Computed values

formula & symmetry & case & functional & remark & result \\
\hline
ZrTe5 & #63 & scheme: MBD-FI, parts: layers & HSE06+MBD-FI & - & E_exf (HSE06+MBD-FI) 15.3 meV Å⁻² \\
CsAu2F7 & #9 & - & DFT-HSE06 & - & calculated direct band gap 4.14 eV \\
ZnGa2SiSb4 & #82 & - & HSE06+D3 & - & calculated direct band gap 0.85 eV; density ρ 5.54 g/cm³; energy relative to competing phases 39 meV atom⁻¹ \\
Na4Bi2Te & I4/mmm & - & DFT-r2SCAN & - & minimum principal-axis plasma energy ħω_p,min 0.23 eV; solar-weighted absorptance of a planar surface 39 %; localized surface plasmon resonance quality factor −ε1/ε2 at 633 nm 1.83; reflectivity R(λ = 633 nm) 66 %; visible light transmittance of a film 10 nm thick 89 % \\
KCdSb & #194 & - & DFT-PBE & - & density ρ 4.19 g/cm³; energy relative to competing phases 6 meV atom⁻¹; E_coh per atom 1.84 eV/atom; density of states at the Fermi level 0.01 per eV per atom \\
AgPbSeF & #129 & - & r2SCAN+rVV10 & - & density ρ 8.63 g/cm³; energy relative to competing phases 0 meV atom⁻¹; E_coh per atom 3.65 eV/atom \\
Sn2SSe3 & P2/m & Cl substituting for S, 1 in 4 & r2SCAN+D3(BJ) & - & calculated widest gap in the density of states around EF 0.690 eV; calculated HOMO-LUMO gap 0.000 eV \\
Sc2InAlN4(11-20) surface & #166 & 4.7 Å slab & DFT (LDA) & doubtful: it includes the strain energy of another functional's geometry & surface energy per unit area 2.89 J/m2 \\